Simulation summary

Calculations on ordered Zr$_2$Sn$_{0.5}$Si$_{0.5}$ [P4/mcc] with r²SCAN yield an optical absorption per unit volume of a small spherical particle in water between 400 and 700 nm of 16 μm²/μm³ and an optical absorption per unit volume of a small spherical particle in water between 700 and 1350 nm of 5.1 μm²/μm³.

Calculations on Sc11Pt4Al9 [Cmmm] with r²SCAN yield a PDOS(E$_F$) of scandium 3d orbitals per eV per atom of Sc of 0.60, a PDOS(E$_F$) of platinum 5d orbitals per eV per atom of Pt of 0.12 and a PDOS(E$_F$) of aluminum 3p orbitals per eV per atom of Al of 0.22.